Calculated properties

Within r²SCAN with HSE06 band edges, the point defect V_{N} in Mg4ZrN4 (P-1) (2i site, fractional coordinates 0.02, 0.32, 0.88, growth regime where this defect forms most readily) (remark: further charges may be stable) is found to have a defect formation energy of the +3 charge state for EF at the valence band edge of -3.47 eV, a defect formation energy of the +2 charge state for EF at the valence band edge of -2.33 eV, a defect formation energy of the +1 charge state for EF at the valence band edge of -1.07 eV and a defect formation energy of the 0 charge state for EF at the valence band edge of 1.31 eV.

Within r²SCAN with HSE06 band edges, the point defect V_{Se} in HgBeSe2 (Pna21) (Wyckoff site 4a, (x, y, z) = (0.11, 0.15, 0.6), atomic chemical potentials minimizing the defect formation energy) is found to have a defect formation energy of the +2 charge state for EF at the valence band edge of 0.02 eV, a defect formation energy of the 0 charge state for EF at the valence band edge of 1.48 eV, a defect formation energy of the -1 charge state for EF at the valence band edge of 3.25 eV and a defect formation energy of the -2 charge state for EF at the valence band edge of 4.79 eV.

O vacancy in R-Nb2O5 (C2/m) (site 4i at 0.15 0 0.51, in the growth that favours it most) was studied in r²SCAN with HSE06 band edges (remark: further charges may be stable), where its defect formation energy of the +2 charge state for EF at the valence band edge equals -5.03 eV and its defect formation energy of the +1 charge state for EF at the valence band edge equals -1.70 eV.

Within r²SCAN with HSE06 band edges, Cd vacancy in Ag3BiCd2O6 (C2/m) (in equilibrium with the phases into which the crystal would decompose) is found to have a defect formation energy of the 0 charge state for EF at the valence band edge of 4.51 eV.

Interstitial O in K2TiO3 (Cmcm) (in the growth that favours it most) was studied in r²SCAN with HSE06 band edges (remark: further charges may be stable), where its defect formation energy of the 0 charge state for EF at the valence band edge equals 1.46 eV, its defect formation energy of the -1 charge state for EF at the valence band edge equals 4.44 eV and its defect formation energy of the -2 charge state for EF at the valence band edge equals 7.55 eV.

Interstitial Tm in TmAgSe2 (P212121) (in the growth that favours it most) was studied in r²SCAN with HSE06 band edges (remark: From another starting structure this defect rearranged the whole cell, so a lower form exists, its energies are upper limits, and its levels may be wrong), where its defect formation energy of the +3 charge state for EF at the valence band edge equals 0.34 eV, its defect formation energy of the +2 charge state for EF at the valence band edge equals 1.85 eV, its defect formation energy of the +1 charge state for EF at the valence band edge equals 3.50 eV, its defect formation energy of the 0 charge state for EF at the valence band edge equals 5.39 eV, its defect formation energy of the -1 charge state for EF at the valence band edge equals 7.45 eV and its defect formation energy of the -2 charge state for EF at the valence band edge equals 10.18 eV.

The point defect V_{Al} in α-AgAlO2 (at the chemical potentials of the host's decomposition phases) was studied in r²SCAN with HSE06 band edges (remark: further charges may be stable), where its defect formation energy of the +1 charge state for EF at the valence band edge equals 6.47 eV, its defect formation energy of the -2 charge state for EF at the valence band edge equals 7.15 eV and its defect formation energy of the -3 charge state for EF at the valence band edge equals 8.53 eV.

The point defect Sm_{Sr} in SrWO4 (P4/nbm) (defect formation energy minimized over growth conditions) was studied in r²SCAN with HSE06 band edges (remark: further charges may be stable), where its defect formation energy of the +1 charge state for EF at the valence band edge equals -3.58 eV and its defect formation energy of the 0 charge state for EF at the valence band edge equals 0.66 eV.

Within r²SCAN+rVV10 with HSE06 band edges, the point defect N_{S} in BaGeSiS4 (P21/m) (Wyckoff position 4f (0.29, 0.5, 0.59), growth conditions most favorable for the defect) is found to have a defect formation energy of the +1 charge state for EF at the valence band edge of 1.60 eV, a defect formation energy of the 0 charge state for EF at the valence band edge of 2.48 eV and a defect formation energy of the -1 charge state for EF at the valence band edge of 3.64 eV.

F on S's site in IrPS (P213) (in the growth that favours it most) was studied in r²SCAN with HSE06 band edges, where its defect formation energy of the +1 charge state for EF at the valence band edge equals 0.56 eV, its defect formation energy of the 0 charge state for EF at the valence band edge equals 2.53 eV, its defect formation energy of the -1 charge state for EF at the valence band edge equals 4.80 eV, its defect formation energy of the -2 charge state for EF at the valence band edge equals 7.73 eV and its defect formation energy of the -3 charge state for EF at the valence band edge equals 11.02 eV.

Interstitial Pb in rock-salt PbSe (Fm-3m) (in the growth that favours it most) was studied in r²SCAN+rVV10 with HSE06 band edges (remark: further charges may be stable), where its defect formation energy of the +2 charge state for EF at the valence band edge equals 1.19 eV and its defect formation energy of the 0 charge state for EF at the valence band edge equals 2.57 eV.

Within r²SCAN with HSE06 band edges, S vacancy in Li4P2S6 (P-3m1) (site 6i at 0.44 0.56 0.75, in the growth that favours it most) (remark: further charges may be stable) is found to have a defect formation energy of the +2 charge state for EF at the valence band edge of -0.26 eV, a defect formation energy of the +1 charge state for EF at the valence band edge of -0.05 eV and a defect formation energy of the 0 charge state for EF at the valence band edge of 0.56 eV.

The point defect V_{Y} in YBiO4 (P2/c) (at the chemical potentials of the host's decomposition phases) was studied in r²SCAN with HSE06 band edges, where its defect formation energy of the +2 charge state for EF at the valence band edge equals 2.10 eV, its defect formation energy of the +1 charge state for EF at the valence band edge equals 3.10 eV, its defect formation energy of the -1 charge state for EF at the valence band edge equals 5.90 eV, its defect formation energy of the -2 charge state for EF at the valence band edge equals 8.22 eV and its defect formation energy of the -3 charge state for EF at the valence band edge equals 9.86 eV.

Ti vacancy in Ba2Ti4O9F2 (C2/m) (site 4i at 0.17 0 0.23, in the growth that favours it most) was studied in r²SCAN with HSE06 band edges, where its defect formation energy of the +2 charge state for EF at the valence band edge equals 3.25 eV, its defect formation energy of the +1 charge state for EF at the valence band edge equals 4.02 eV, its defect formation energy of the 0 charge state for EF at the valence band edge equals 5.17 eV, its defect formation energy of the -1 charge state for EF at the valence band edge equals 6.66 eV and its defect formation energy of the -4 charge state for EF at the valence band edge equals 12.66 eV.

The point defect V_{H} in C11H10O3 (P21) (lattice site 2a (0.08 0.06 0.48), host decomposition products as atomic reservoirs) was studied in r²SCAN+rVV10 with HSE06 band edges (remark: further charges may be stable), where its defect formation energy of the 0 charge state for EF at the valence band edge equals 1.79 eV and its defect formation energy of the -1 charge state for EF at the valence band edge equals 4.78 eV.

The point defect N_{O} in Cd3SiO5 (P4/nmm) (8i site, fractional coordinates 0.25, 0.56, 0.3, growth regime where this defect forms most readily) was studied in r²SCAN with HSE06 band edges, where its defect formation energy of the 0 charge state for EF at the valence band edge equals 3.45 eV and its defect formation energy of the -1 charge state for EF at the valence band edge equals 5.01 eV.

Within r²SCAN with HSE06 band edges, C on P's site in ZnSiAsP (I212121) (in the growth that favours it most) is found to have a defect formation energy of the +1 charge state for EF at the valence band edge of 3.11 eV, a defect formation energy of the 0 charge state for EF at the valence band edge of 2.55 eV and a defect formation energy of the -1 charge state for EF at the valence band edge of 2.58 eV.

Within r²SCAN with HSE06 band edges, the point defect V_{O} in α-TeO2 (defect formation energy minimized over growth conditions) (remark: further charges may be stable) is found to have a defect formation energy of the +2 charge state for EF at the valence band edge of -2.63 eV, a defect formation energy of the +1 charge state for EF at the valence band edge of -0.68 eV and a defect formation energy of the 0 charge state for EF at the valence band edge of 1.12 eV.

Mg on In's site in Cu2InBSe4 (I-4) (in the growth that favours it most) was studied in r²SCAN with HSE06 band edges, where its defect formation energy of the 0 charge state for EF at the valence band edge equals 0.64 eV and its defect formation energy of the -1 charge state for EF at the valence band edge equals 0.72 eV.

Within r²SCAN with HSE06 band edges, Be on Zn's site in ZnBe2S3 (Fdd2) (in the growth that favours it most) is found to have a defect formation energy of the +2 charge state for EF at the valence band edge of 0.82 eV, a defect formation energy of the 0 charge state for EF at the valence band edge of 0.02 eV and a defect formation energy of the -2 charge state for EF at the valence band edge of 8.76 eV.

Within r²SCAN with HSE06 band edges, the point defect V_{Sc} in Y2ScInS6 (R3) (defect formation energy minimized over growth conditions) (remark: further charges may be stable) is found to have a defect formation energy of the +3 charge state for EF at the valence band edge of -0.12 eV, a defect formation energy of the +2 charge state for EF at the valence band edge of 0.64 eV, a defect formation energy of the +1 charge state for EF at the valence band edge of 1.19 eV, a defect formation energy of the -1 charge state for EF at the valence band edge of 3.24 eV and a defect formation energy of the -3 charge state for EF at the valence band edge of 5.92 eV.

Within r²SCAN+rVV10 with HSE06 band edges, interstitial O in Ca4Bi2O (I4/mmm) (in the growth that favours it most) (remark: further charges may be stable) is found to have a defect formation energy of the 0 charge state for EF at the valence band edge of 2.11 eV and a defect formation energy of the -2 charge state for EF at the valence band edge of 3.10 eV.

The point defect V_{Ca} in Ca3SbBO3 (P63/mmc) (4f site at (1/3, 2/3, 0.61), at the chemical potential limit minimizing the defect formation energy) was studied in r²SCAN with HSE06 band edges (remark: further charges may be stable), where its defect formation energy of the -1 charge state for EF at the valence band edge equals 2.54 eV and its defect formation energy of the -2 charge state for EF at the valence band edge equals 3.66 eV.

Within r²SCAN with HSE06 band edges, the point defect Pb_{Bi} in DyBi2O4I (P4/mmm) (defect formation energy minimized over growth conditions) is found to have a defect formation energy of the 0 charge state for EF at the valence band edge of 0.94 eV and a defect formation energy of the -1 charge state for EF at the valence band edge of 1.34 eV.

Within r²SCAN+rVV10 with HSE06 band edges, Ca on Y's site in Y2Se3 (Fddd) (site 16g at 0.12 0.12 0.38, in the growth that favours it most) is found to have a defect formation energy of the +1 charge state for EF at the valence band edge of 2.18 eV, a defect formation energy of the 0 charge state for EF at the valence band edge of 1.50 eV and a defect formation energy of the -1 charge state for EF at the valence band edge of 1.54 eV.

Within r²SCAN+rVV10 with HSE06 band edges, the point defect V_{Ag} in Ag2HgI4 (P-42m) (at the chemical potentials of the host's decomposition phases) is found to have a defect formation energy of the 0 charge state for EF at the valence band edge of 1.08 eV and a defect formation energy of the -1 charge state for EF at the valence band edge of 1.27 eV.

The point defect Ga_{i} in perovskite YGaO3 (defect formation energy minimized over growth conditions) was studied in r²SCAN with HSE06 band edges (remark: further charges may be stable), where its defect formation energy of the +3 charge state for EF at the valence band edge equals -5.13 eV and its defect formation energy of the +1 charge state for EF at the valence band edge equals 3.63 eV.

Within r²SCAN with HSE06 band edges, the point defect V_{S} in HgBeS2 (Pna21) (Wyckoff site 4a, (x, y, z) = (0.11, 0.16, 0.6), atomic chemical potentials minimizing the defect formation energy) (remark: further charges may be stable) is found to have a defect formation energy of the +2 charge state for EF at the valence band edge of -0.69 eV, a defect formation energy of the +1 charge state for EF at the valence band edge of 0.90 eV, a defect formation energy of the 0 charge state for EF at the valence band edge of 1.44 eV, a defect formation energy of the -1 charge state for EF at the valence band edge of 3.96 eV and a defect formation energy of the -2 charge state for EF at the valence band edge of 6.35 eV.

Within r²SCAN with HSE06 band edges, the point defect Mg_{Lu} in LuY3O6 (C2) (4c site (0.25, 0.28, 0.22), most favorable growth conditions for this defect) is found to have a defect formation energy of the +1 charge state for EF at the valence band edge of 1.38 eV, a defect formation energy of the 0 charge state for EF at the valence band edge of 2.23 eV and a defect formation energy of the -1 charge state for EF at the valence band edge of 3.42 eV.

The point defect Br_{Se} in BiIn2Se4 (P4/nnc) (defect formation energy minimized over growth conditions) was studied in r²SCAN+rVV10 with HSE06 band edges (remark: further charges may be stable), where its defect formation energy of the +1 charge state for EF at the valence band edge equals -0.59 eV and its defect formation energy of the -1 charge state for EF at the valence band edge equals 2.92 eV.

P vacancy in HgP2 (P43212) (site 8b at 0.02 0.02 0.63, in the growth that favours it most) was studied in r²SCAN with HSE06 band edges (remark: further charges may be stable), where its defect formation energy of the 0 charge state for EF at the valence band edge equals 1.70 eV and its defect formation energy of the -1 charge state for EF at the valence band edge equals 2.44 eV.

The point defect V_{Sr} in Sr3CaO4 (Cmmm) (Wyckoff site 2a, (x, y, z) = (0, 0, 0), atomic chemical potentials minimizing the defect formation energy) was studied in r²SCAN with HSE06 band edges (remark: further charges may be stable), where its defect formation energy of the -1 charge state for EF at the valence band edge equals 3.58 eV and its defect formation energy of the -2 charge state for EF at the valence band edge equals 4.74 eV.